Simulation summary

Task: estimate the AMSET (on r²SCAN's bands) result for AgZn2BO4 in I-42m, no. 121.
Answer: μn (photodiode) 145.6 cm²/Vs and hole mobility in the photodiode 9.3 cm²/Vs